Computed values

compound & symmetry & theory & cell volume (Z = 4) [Å³] \\
\hline
monoclinic platinum germanide (Pt3Ge) & #12 & PBEsol & 240.2 \\